Simulation summary

GdNi₄B in P6/mmm, no. 191 by DFT (r2SCAN) -> magnetic moment 1.17 μB per atom; vs lab value: saturation moment per atom 1.07 μB
Th₄P₃S in R-3m, no. 166 by DFT (r2SCAN) -> mean interband ε2 from 800 to 2500 nm 17
Mg₂HgZnSe₄ in I-42m, no. 121, aluminum-for-zinc substitution by r2SCAN+rVV10 with HSE06 band edges -> transition level above valence band (+1/0) 2.11 eV, transition level below conduction band (+1/0) 0.02 eV
La₂Pd₃In₅ in Cmc2₁, no. 36 by DFT (r2SCAN) -> formation energy -0.76 eV per atom